formula; space group; system; functional; adsorption energy of H2O by r2SCAN [eV]; adsorption energy of NH3 by r2SCAN [eV]; adsorption energy of H2O less that of NH3 by r2SCAN [eV]
Ru₂Ir₃; C2/c; (201̄) slab; r²SCAN; -0.68; -1.25; 0.573